When Sr2PdIrO6 [C2/m] is calculated with r2SCAN shifted to the HSE06 gap, the calculated onset above band gap is 0.05 eV, the onset of direct absorption at 10 per μm is 1.89 eV, the direct absorption at 589 nm is 23 per μm and the efficiency of an ideal solar cell 0.5 μm thick by direct absorption is 26.6 %.
When CaIrO5Zn [C2/c] is calculated with r2SCAN shifted to the HSE06 gap, the calculated onset above band gap is 0.15 eV, the onset of direct absorption at 10 per μm is 1.80 eV, the direct absorption at 589 nm is 24 per μm and the efficiency of an ideal solar cell 0.5 μm thick by direct absorption is 27.2 %.
When Ir2O9Sr3 [R-3c] is calculated with r2SCAN shifted to the HSE06 gap, the calculated onset above band gap is 0.01 eV, the onset of direct absorption at 10 per μm is 2.38 eV, the direct absorption at 589 nm is 0.00 per μm and the efficiency of an ideal solar cell 0.5 μm thick by direct absorption is 15.7 %.
We ran r2SCAN shifted to the HSE06 gap on AuGeS3Sc [Cmcm] and found that its calculated onset above band gap is 0.53 eV, its onset of direct absorption at 10 per μm is 1.98 eV, its direct absorption at 589 nm is 18 per μm and its efficiency of an ideal solar cell 0.5 μm thick by direct absorption is 19.5 %.
We ran r2SCAN+rVV10 shifted to the HSE06 gap on PaHTeSe [R3m] and found that its calculated onset above band gap is 0.41 eV, its onset of direct absorption at 10 per μm is 2.21 eV, its direct absorption at 589 nm is 2.2 per μm and its efficiency of an ideal solar cell 0.5 μm thick by direct absorption is 16.4 %.
We ran r2SCAN+rVV10 shifted to the HSE06 gap on Ag2BaSe2SiTe2 [C2] and found that its calculated onset above band gap is 1.19 eV, its onset of direct absorption at 10 per μm is 2.82 eV, its direct absorption at 589 nm is 1.3 per μm and its efficiency of an ideal solar cell 0.5 μm thick by direct absorption is 10.7 %.
We ran r2SCAN+rVV10 shifted to the HSE06 gap on CeK2MgSe4 [P2/m] and found that its calculated onset above band gap is 0.42 eV, its onset of direct absorption at 10 per μm is 2.42 eV, its direct absorption at 589 nm is 0.00 per μm and its efficiency of an ideal solar cell 0.5 μm thick by direct absorption is 14.0 %.
We ran r2SCAN+U shifted to the HSE06 gap on F7TiU [P21] and found that its calculated onset above band gap is 0.03 eV, its onset of direct absorption at 10 per μm is 2.42 eV, its direct absorption at 589 nm is 0.00 per μm and its efficiency of an ideal solar cell 0.5 μm thick by direct absorption is 12.6 %.
We ran r2SCAN+rVV10 shifted to the HSE06 gap on PaPb2S6Tl3 [C2/m] and found that its calculated onset above band gap is 0.34 eV, its onset of direct absorption at 10 per μm is 3.29 eV, its direct absorption at 589 nm is 0.00 per μm and its efficiency of an ideal solar cell 0.5 μm thick by direct absorption is 6.4 %.
We ran r2SCAN shifted to the HSE06 gap on Cu2Se7U3 [P63] and found that its calculated onset above band gap is 0.11 eV, its onset of direct absorption at 10 per μm is 1.32 eV, its direct absorption at 589 nm is 24 per μm and its efficiency of an ideal solar cell 0.5 μm thick by direct absorption is 26.9 %.
We ran r2SCAN shifted to the HSE06 gap on AcN4NpSr [I4mm] and found that its calculated onset above band gap is 0.12 eV, its onset of direct absorption at 10 per μm is 2.26 eV, its direct absorption at 589 nm is 6.6 per μm and its efficiency of an ideal solar cell 0.5 μm thick by direct absorption is 26.8 %.
When Ag2Na3RbSb2 [Pm] is calculated with r2SCAN+rVV10 shifted to the HSE06 gap, the calculated onset above band gap is 0.40 eV, the onset of direct absorption at 10 per μm is 1.70 eV, the direct absorption at 589 nm is 25 per μm and the efficiency of an ideal solar cell 0.5 μm thick by direct absorption is 21.1 %.